At the r²SCAN+rVV10 level, RbHg2InBr8 (space group P-1) shows an E_above_hull of 39 meV/atom, an energy of cohesion of 2.32 eV per atom, a density of 5.18 g cm⁻³ and a heat of formation with spin-orbit effects included of -0.912 eV per atom.